{"compound": "orthorhombic Be2TiO4", "space_group": "No. 65", "system": "temperature: 300, grain: 20", "method": "Boltzmann equation in PET-MAD, on a structure that the potential relaxed and DFT didn't", "mean phonon thermal conductivity κ_ph at 300 K and 20 nm grain size from the Boltzmann transport equation with a machine-learned interatomic potential [W/(m K)]": 8.90}